Computed values

formula, functional, remark, log10 of the doping limit per cm³
"4H-SiC, doped with 10^18.4 cm⁻³ Al, grown at 1625 °C with anion share 0.2", our DFT code (r²SCAN), "in holes, at the solubility limit", 19.32
"MoS2–WS2 alloy (25% WS2) doped with Ta to 10^20.6 cm⁻³, grown at 800 °C, anion share 0 and a hydrogen partial pressure of 10^−4 bar, with a post-growth anneal at 675 °C", our DFT code (r²SCAN), "hydrogen from H2 or its compound with the anion, whichever gives it the lower chemical potential; in holes, at the solubility limit", 20.66
"germanium–silicon with 30% silicon content, grown at 900 °C and doped with gallium to 10^20.35 atoms/cm³", "HSE (25% exact exchange in Si, 33% in Ge) defect energies with mass action", "in holes, at the solubility limit", 20.51
"WS2 with 10^20.6 tantalum dopant atoms per cubic centimetre, synthesized at 1100 °C with the anion share set to 0.7", VASP (PBEsol with hybrid band edges), "in holes, at the solubility limit", 20.57
"GaSb–GaAs alloy (45% GaAs) doped with Zn to 10^17.8 cm⁻³, grown at 700 °C, anion share 0.5 and a hydrogen partial pressure of 10^−1 bar, with a post-growth anneal at 450 °C", our DFT code (r²SCAN), "in holes, at the solubility limit", 20.66
"GaSb with 10^20.1 zinc dopant atoms per cubic centimetre, synthesized at 500 °C with the anion share set to 0.7", HSE (33% exact exchange) defect energies in mass action, "in holes, at the solubility limit", 20.38
"GaSb with 10^18.85 beryllium dopant atoms per cubic centimetre, synthesized at 700 °C with the anion share set to 0.54", VASP (PBEsol), "in holes, at the solubility limit", 20.41
"SnSe with 10^18.8 sodium dopant atoms per cubic centimetre, synthesized at 340 °C with the anion share set to 1", VASP (PBEsol with hybrid band edges), "in holes, at the solubility limit", 19.58
Ga-doped Ge with a doping level of 10^20.08 cm⁻³ and a growth temperature of 825 °C, VASP (PBEsol with hybrid band edges), "in holes, at the solubility limit", 20.61
"silicon–germanium with 25% germanium content, grown at 900 °C and doped with gallium to 10^20.02 atoms/cm³", our DFT code (r²SCAN), "in holes, at the solubility limit", 20.44
"GaSb with 40% AlSb, doped with 10^19.35 cm⁻³ Zn, grown at 695 °C with anion share 0.75 and 10^−4 bar of hydrogen, annealed at 350 °C", our DFT code (r²SCAN), "in holes, at the solubility limit", 20.73
"MoS2–WS2 alloy (5% WS2) with niobium and oxygen doping levels of 10^20.6 and 10^16.3 cm⁻³, respectively, grown at 1100 °C (anion share 1, hydrogen pressure 10^−4 bar) and post-annealed at 675 °C", our DFT code (r²SCAN), "hydrogen from H2 or its compound with the anion, whichever gives it the lower chemical potential; in holes, at the solubility limit", 20.71